{"compound": "La2YAg5", "space_group": "I4/mmm", "method": "DFT-r2SCAN", "Im ε_inter at ħω = 3 eV": 7.5, "Im ε_inter at ħω = 5 eV": 5.4}